Calculations on La1 Mg1 Si2 (I41/amd, No. 141) with r2SCAN yield a reflectance (λ = 450 nm) of 50 %, a reflectance (λ = 550 nm) of 51 %, a reflectance (λ = 633 nm) of 51 % and a reflectance (λ = 650 nm) of 52 %.
With r²SCAN+U, we obtain for CoPtO2 delafossite a reflectance (λ = 450 nm) of 45 %, a reflectance (λ = 550 nm) of 37 %, a reflectance (λ = 633 nm) of 41 % and a reflectance (λ = 650 nm) of 43 %.
With r2SCAN, we obtain for Ca1 Ga1 Ge2 Pd1 (I4mm, No. 107) a reflectance (λ = 450 nm) of 49 %, a reflectance (λ = 550 nm) of 52 %, a reflectance (λ = 633 nm) of 70 % and a reflectance (λ = 650 nm) of 73 %.
With r2SCAN, we obtain for ordered SrMg0.5Zn0.5Cu3 (C2/m, No. 12) a reflectance (λ = 450 nm) of 55 %, a reflectance (λ = 550 nm) of 69 %, a reflectance (λ = 633 nm) of 73 % and a reflectance (λ = 650 nm) of 73 %.
With r2SCAN, we obtain for Mg2NiSn2 (I41/amd) a reflectance (λ = 450 nm) of 56 %, a reflectance (λ = 550 nm) of 57 %, a reflectance (λ = 633 nm) of 67 % and a reflectance (λ = 650 nm) of 69 %.
Calculations on Al4 Au2 Ga1 La1 (P4/nmm, No. 129) with r2SCAN yield a reflectance (λ = 450 nm) of 50 %, a reflectance (λ = 550 nm) of 48 %, a reflectance (λ = 633 nm) of 47 % and a reflectance (λ = 650 nm) of 46 %.
With r2SCAN, we obtain for Cu2 Ga1 Zr2 (P4/mbm, No. 127) a reflectance (λ = 450 nm) of 53 %, a reflectance (λ = 550 nm) of 58 %, a reflectance (λ = 633 nm) of 56 % and a reflectance (λ = 650 nm) of 56 %.
Calculations on Co2 Cu1 Hf1 (P4/mmm, No. 123) with r2SCAN yield a reflectance (λ = 450 nm) of 55 %, a reflectance (λ = 550 nm) of 61 %, a reflectance (λ = 633 nm) of 62 % and a reflectance (λ = 650 nm) of 61 %.
With r2SCAN, we obtain for Cu1 Ir2 Rh6 (C2/m, No. 12) a reflectance (λ = 450 nm) of 76 %, a reflectance (λ = 550 nm) of 79 %, a reflectance (λ = 633 nm) of 80 % and a reflectance (λ = 650 nm) of 81 %.
With r2SCAN, we obtain for Sc6AgGa5 (Cmmm) a reflectance (λ = 450 nm) of 52 %, a reflectance (λ = 550 nm) of 55 %, a reflectance (λ = 633 nm) of 57 % and a reflectance (λ = 650 nm) of 57 %.
Calculations on Au7 Ca3 Ga4 (C2/m, No. 12) with r2SCAN yield a reflectance (λ = 450 nm) of 61 %, a reflectance (λ = 550 nm) of 61 %, a reflectance (λ = 633 nm) of 65 % and a reflectance (λ = 650 nm) of 66 %.
Calculations on Ga1 P1 Rh2 (P21/c, No. 14) with r2SCAN yield a reflectance (λ = 450 nm) of 48 %, a reflectance (λ = 550 nm) of 49 %, a reflectance (λ = 633 nm) of 48 % and a reflectance (λ = 650 nm) of 48 %.
With r2SCAN, we obtain for As1 Ca1 Pt1 (I41md, No. 109) a reflectance (λ = 450 nm) of 37 %, a reflectance (λ = 550 nm) of 42 %, a reflectance (λ = 633 nm) of 45 % and a reflectance (λ = 650 nm) of 45 %.
With r2SCAN, we obtain for Pt4 Rh2 W1 (C2/m, No. 12) a reflectance (λ = 450 nm) of 70 %, a reflectance (λ = 550 nm) of 70 %, a reflectance (λ = 633 nm) of 69 % and a reflectance (λ = 650 nm) of 69 %.
Calculations on Ga4 Yb1 (I4/mmm, No. 139) with r2SCAN yield a reflectance (λ = 450 nm) of 60 %, a reflectance (λ = 550 nm) of 59 %, a reflectance (λ = 633 nm) of 56 % and a reflectance (λ = 650 nm) of 56 %.
With r2SCAN, we obtain for Ag1 Pt1 (Pmmn, No. 59) a reflectance (λ = 450 nm) of 52 %, a reflectance (λ = 550 nm) of 61 %, a reflectance (λ = 633 nm) of 66 % and a reflectance (λ = 650 nm) of 67 %.
With r²SCAN+rVV10, we obtain for Ba2 Bi3 Pd1 (Pmm2, No. 25) a reflectance (λ = 450 nm) of 45 %, a reflectance (λ = 550 nm) of 46 %, a reflectance (λ = 633 nm) of 45 % and a reflectance (λ = 650 nm) of 45 %.
Calculations on Zr2RuAl3 (P63/mmc) with r2SCAN yield a reflectance (λ = 450 nm) of 51 %, a reflectance (λ = 550 nm) of 54 %, a reflectance (λ = 633 nm) of 55 % and a reflectance (λ = 650 nm) of 55 %.
With r2SCAN, we obtain for Au2 Ga2 La1 Mg1 (P-3m1, No. 164) a reflectance (λ = 450 nm) of 48 %, a reflectance (λ = 550 nm) of 48 %, a reflectance (λ = 633 nm) of 49 % and a reflectance (λ = 650 nm) of 50 %.
Calculations on Sn7 Y3 (Cmmm, No. 65) with r2SCAN yield a reflectance (λ = 450 nm) of 63 %, a reflectance (λ = 550 nm) of 62 %, a reflectance (λ = 633 nm) of 65 % and a reflectance (λ = 650 nm) of 65 %.
With r2SCAN, we obtain for Sn1 Ti1 V2 (P42/mmc, No. 131) a reflectance (λ = 450 nm) of 50 %, a reflectance (λ = 550 nm) of 54 %, a reflectance (λ = 633 nm) of 54 % and a reflectance (λ = 650 nm) of 53 %.
Calculations on Li1 O1 Sc2 Sn1 (P4/mmm, No. 123) with r2SCAN yield a reflectance (λ = 450 nm) of 39 %, a reflectance (λ = 550 nm) of 39 %, a reflectance (λ = 633 nm) of 40 % and a reflectance (λ = 650 nm) of 40 %.
Calculations on Mg5Zn3 (I4/mcm) with r2SCAN yield a reflectance (λ = 450 nm) of 87 %, a reflectance (λ = 550 nm) of 86 %, a reflectance (λ = 633 nm) of 86 % and a reflectance (λ = 650 nm) of 86 %.
Calculations on As1 S4 Sc4 (I4/m, No. 87) with r2SCAN yield a reflectance (λ = 450 nm) of 31 %, a reflectance (λ = 550 nm) of 31 %, a reflectance (λ = 633 nm) of 28 % and a reflectance (λ = 650 nm) of 28 %.